When Mn on Ge's site in rutile GeO2 (P42/mnm) (in the growth that favours it most) is calculated with r2SCAN with HSE06 band edges, the formation energy with Fermi level at valence band top (charge 0) is -0.02 eV and the formation energy with Fermi level at valence band top (charge -1) is 3.18 eV.
We ran HSE on V_F in ReO3-type AlF3 (remark: The perfect crystal gains by a distortion that a defect or a carrier set off in another calculation, so it is probably unstable at 0 K, and these numbers are for the undistorted form) and found that its transition level above valence band (+1/0) is 7.08 eV, its transition level below conduction band (+1/0) is 3.04 eV, its transition level above valence band (0/-1) is 7.55 eV and its transition level below conduction band (0/-1) is 2.56 eV.
We ran r²SCAN on Fe2Ge7U3 (Cmmm) and found that its energy of formation is -0.31 eV per atom.
We ran GGA-PBEsol on Ge2O8TaY (I-4m2) and found that its static permittivity is 14.8.
We ran r²SCAN on Ag5Au3 (I-4m2) and found that its colour CIELAB (L*) is 96, its colour CIELAB (a*) is -11, its colour CIELAB (b*) is 32 and its colour CIELAB (C*) is 34.
When MoO3 (Pc) is calculated with r²SCAN, the powder d is 35.7 pm/V, the largest d with pump and harmonic polarised alike is 48.0 pm/V and the Miller ratio is 0.461 pm/V.
When InMnS3Y (Pnma) is calculated with r2SCAN shifted to the HSE06 gap, the computed onset above band gap is 0.06 eV, the onset of direct absorption at 10 per μm is 2.04 eV, the direct absorption at 589 nm is 12 per μm and the efficiency of an ideal solar cell 0.5 μm thick by direct absorption is 25.1 %.
We ran r2SCAN+rVV10 on NpCl4F (I4/m) and found that its net moment is 0.00 μB per atom.
We ran PBEsol + spin-orbit coupling on BHf4N3 (Pm-3m) and found that its superconducting gap is 0.33 meV, its gap spread is 62 %, its London penetration depth is 44 nm, its coherence length is 300 nm, its Sommerfeld coefficient with phonon enhancement is 7.9 mJ/(K² mol of formula units) and its states of both spins at Fermi level is 0.27 per eV per atom.
When the (102) Ir4Sb3Sn surface (Pmmn) (slab: large) is calculated with RPBE, the adsorption energy of H by RPBE is -0.52 eV, the adsorption energy of S by RPBE is -0.65 eV and the adsorption energy of H less that of S by RPBE is 0.14 eV.
We ran r²SCAN on Cr2Ni13 (P-1) and found that its magnetisation is 0.49 T and its spin polarisation at Fermi level is -53 %.
We ran r2SCAN+rVV10 on C22H26CdN4O6 (C2) and found that its energy of formation is -0.31 eV per atom.